First-principles data

Ca2 O6 Sb1 Sc1 (space group #11); DFT (r2SCAN); energy above hull: 31 meV/atom; cohesive energy: 5.71 eV/atom; density: 4.66 g/cm³; formation energy with spin-orbit coupling: -2.931 eV/atom
C15H15N3O5Zn (space group P-1); r2SCAN+rVV10; energy above hull: 171 meV/atom; cohesive energy: 4.98 eV/atom; density: 1.77 g/cm³
Br1 I1 Mg1 (space group #11); r2SCAN+rVV10; energy above hull: 13 meV/atom; cohesive energy: 3.04 eV/atom; density: 4.13 g/cm³; formation energy with spin-orbit coupling: -1.442 eV/atom
Cu4 La4 O4 S3 Se1 (space group #99); DFT (r2SCAN); energy above hull: 1 meV/atom; cohesive energy: 5.63 eV/atom; density: 6.32 g/cm³
TlCmS2 (space group #166); r2SCAN+rVV10; energy above hull: 0.0 meV/atom; cohesive energy: 4.78 eV/atom; density: 7.99 g/cm³; net moment: 0.00 μB per formula unit; formation energy with spin-orbit coupling: -1.562 eV/atom
NaRu(PO4)2 (space group R-3); DFT (r2SCAN); energy above hull: 53 meV/atom; cohesive energy: 4.99 eV/atom; density: 3.43 g/cm³
C20H10ClFN2O (space group #2); r2SCAN+rVV10; energy above hull: 304 meV/atom; cohesive energy: 5.56 eV/atom; density: 1.62 g/cm³
Ga1 O6 Ta1 V1 (space group #102); r2SCAN+U; energy above hull: 23 meV/atom; density: 7.00 g/cm³; formation energy with spin-orbit coupling: -2.655 eV/atom
Al1 Ir1 Ni1 Zr1 (space group #216); DFT (r2SCAN); energy above hull: 21 meV/atom; cohesive energy: 6.08 eV/atom; density: 10.13 g/cm³; formation energy with spin-orbit coupling: -0.806 eV/atom
Co1 Mg1 O24 P6 Sn2 V3 (space group #1); r2SCAN+U; energy above hull: 59 meV/atom; density: 3.68 g/cm³; formation energy with spin-orbit coupling: -2.384 eV/atom
Br4 Rb3 Tl1 (space group #139); r2SCAN+rVV10; energy above hull: 11 meV/atom; cohesive energy: 3.06 eV/atom; density: 4.16 g/cm³; formation energy with spin-orbit coupling: -1.692 eV/atom
β-PtO2 (space group Pnnm); DFT (r2SCAN); energy above hull: 0.0 meV/atom; cohesive energy: 4.41 eV/atom; density: 11.73 g/cm³; formation energy with spin-orbit coupling: -0.652 eV/atom [measured: PtO2 (P-3m1): density 10.2 g/cm³; PtO2 (phase not stated): formation enthalpy -134 kJ/mol, or -0.464 eV/atom (298 K)]
CsP3O8 (space group P-3); DFT (r2SCAN); energy above hull: 10 meV/atom; cohesive energy: 5.05 eV/atom; density: 3.53 g/cm³
ordered Hg0.5Cd0.5Se0.5S0.5 (space group #160); r2SCAN+rVV10; energy above hull: 37 meV/atom; cohesive energy: 2.45 eV/atom; density: 6.53 g/cm³; formation energy with spin-orbit coupling: -0.490 eV/atom
I6 Pa1 Rb1 (space group #12); r2SCAN+rVV10; energy above hull: 0.0 meV/atom; cohesive energy: 3.27 eV/atom; density: 4.76 g/cm³; formation energy with spin-orbit coupling: -1.222 eV/atom
Br2 I4 Pd1 Tl2 (space group #12); r2SCAN+rVV10; energy above hull: 21 meV/atom; cohesive energy: 2.49 eV/atom; density: 6.52 g/cm³; formation energy with spin-orbit coupling: -0.458 eV/atom
Ba1 O8 P2 Te1 (space group #155); DFT (r2SCAN); energy above hull: 79 meV/atom; cohesive energy: 5.07 eV/atom; density: 4.56 g/cm³; formation energy with spin-orbit coupling: -2.247 eV/atom
C10H14CuN4O12 (space group #2); r2SCAN+rVV10; energy above hull: 147 meV/atom; cohesive energy: 4.78 eV/atom; density: 2.01 g/cm³
Cl3 Ga1 Tl2 (space group #71); r2SCAN+rVV10; energy above hull: 132 meV/atom; cohesive energy: 2.96 eV/atom; density: 5.33 g/cm³; formation energy with spin-orbit coupling: -0.954 eV/atom
Be2 F8 K1 Sc1 (space group #12); DFT (r2SCAN); energy above hull: 27 meV/atom; cohesive energy: 5.31 eV/atom; density: 2.45 g/cm³
C5H6Br2N2 (space group Cmce); r2SCAN+rVV10; energy above hull: 218 meV/atom; cohesive energy: 4.49 eV/atom; density: 2.26 g/cm³
Mn1 O6 Pt1 Pu1 (space group #15); r2SCAN+U; energy above hull: 192 meV/atom; density: 9.25 g/cm³
Na1 O6 Pr2 Ru1 (space group #14); DFT (r2SCAN) (remark: 4f levels left out); energy above hull: 0.0 meV/atom; density: 6.36 g/cm³; net moment without 4f moments: 0.00 μB per formula unit
Ba1 N4 Sr2 W1 (space group #31); DFT (r2SCAN); energy above hull: 82 meV/atom; cohesive energy: 5.21 eV/atom; density: 5.63 g/cm³; formation energy with spin-orbit coupling: -1.109 eV/atom